Computed values

PBEsol+DMFT run on cubic SbRh3 (Pm-3m) finished: γ = 4.448 mJ/(mol K²)
PBEsol+DMFT run on monoclinic Ta4CoNiAl6 (P2/m) finished: γ = 20.22 mJ/(mol K²)